Computed values

compound & space group & theory & Fermi-surface rms of the electron group velocity [×10⁶ m/s] & electron–phonon coupling-weighted log-average phonon energy ħω_log [meV] & λ-weighted rms phonon frequency √⟨ω²⟩ [meV] & Eliashberg function moment 2∫ω α²F(ω) dω [meV²] & λ-weighted median phonon energy [meV] & highest phonon energy ħω_max [meV] \\
\hline
TmAl & Pbcm & DFT (r2SCAN) & 0.29 & 14 & 18 & 130 & 12 & 44 \\